Computed values

| compound | symmetry | method | result |
|---|---|---|---|
| tetragonal SiGe | I-4m2, no. 119 | DFT (PBE) | unit cell volume 68.97 Å³; number of formula units Z 2 |
| rhombohedral Ta<sub>4</sub>GaTe<sub>3</sub>SeS<sub>4</sub> | R3m, no. 160 | r2SCAN+SOC | unit cell volume (hexagonal axes) 932.4 Å³; number of formula units Z 3 |
| monoclinic MgNbVO<sub>6</sub> | Cm, no. 8 | r2SCAN meta-GGA | volume of the conventional unit cell (18 atoms) 209.8 Å³ |
| orthorhombic CuMnOSe | Pmmn, no. 59 | r2SCAN+rVV10 | conventional cell volume (8 atoms) 118.3 Å³ |
| hexagonal indium(II) telluride (InTe) | P6<sub>3</sub>/mmc, no. 194 | HSE06+D3 | volume of the conventional unit cell (8 atoms) 271.4 Å³; volume per atom 33.93 Å³ |
| trigonal NiNbTe | P3m1, no. 156 | BEEF-vdW | unit cell volume (Z = 1) 55.61 Å³ |
| rhombohedral Na<sub>3</sub>H<sub>6</sub>TaO<sub>7</sub> | R3, no. 146 | PET-MAD-S 1.6+D3(BJ) (machine-learned potential) | unit cell volume (hexagonal axes, 51 atoms) 486.7 Å³ |
| TeO3 | R-3c | PET-MAD-S 1.6 (machine-learned potential) | conventional cell volume (hexagonal axes, 24 atoms) 277.3 Å³ |
| hexagonal YHfB<sub>4</sub> | P6/mmm, no. 191 | PET-OMat-S (machine-learned potential) | conventional cell volume (Z = 1) 65.56 Å³ |
| cubic CsO<sub>4</sub>Cl | - | DFT (PBE) | unit cell volume 528.0 Å³; number of atoms in the cell 24 |
| hexagonal K<sub>2</sub>ZrH<sub>6</sub> | P-62m, no. 189 | HSE06 hybrid DFT | unit cell volume (9 atoms) 116.1 Å³ |
| tetragonal FeCo<sub>2</sub>Ga<sub>5</sub> | P4<sub>2</sub>/m, no. 84 | r2SCAN meta-GGA | unit cell volume (16 atoms) 238.1 Å³ |
| CsTlCu2Br4 | I222 | r2SCAN meta-GGA | unit cell volume 557.4 Å³; number of atoms in the cell 16 |
| trigonal Cd<sub>2</sub>SeTe | P3m1, no. 156 | SCAN | unit cell volume (4 atoms) 125.9 Å³ |
| 2-manganese tetraphosphide | - | DFT (PBEsol) | unit cell volume 141.8 Å³; number of atoms in the cell 10 |
| orthorhombic Mn<sub>2</sub>STe | Pmc2<sub>1</sub>, no. 26 | MACE-MPA-0 (machine-learned potential) | unit-cell volume 219.5 Å³; number of formula units Z 2 |
| tetragonal Rb<sub>3</sub>HfF<sub>7</sub> | P4/mbm, no. 127 | r2SCAN meta-GGA | cell volume (22 atoms) 413.6 Å³ |
| iridium (Ir) | - | DFT (PBEsol) | unit cell volume (4 atoms) 56.23 Å³; volume per atom 14.06 Å³ |
| AgAl3 | P21/m | r2SCAN meta-GGA | volume of the unit cell 130.0 Å³; number of atoms in the cell 8 |
| CaAl2P2 | R-3m | DFT (PBEsol) | volume of the conventional unit cell (hexagonal axes, Z = 3) 315.4 Å³ |
| tetragonal Ba<sub>2</sub>In<sub>4</sub>GaGe<sub>3</sub> | P-4m2, no. 115 | r2SCAN meta-GGA | cell volume 270.6 Å³; number of atoms in the cell 10 |
| monoclinic Cd<sub>3</sub>Zn<sub>2</sub>SeS<sub>4</sub> | Cm, no. 8 | Stillinger-Weber (force field) | cell volume 462.8 Å³; number of atoms in the cell 20 |
| cubic WRe<sub>4</sub>Al | F-43m, no. 216 | DFT (PBEsol) | cell volume V (24 atoms) 374.5 Å³ |
| vacancy-ordered double perovskite cesium chlorostannate | Fm-3m, no. 225 | r2SCAN meta-GGA | volume of the conventional unit cell (Z = 4) 1152 Å³ |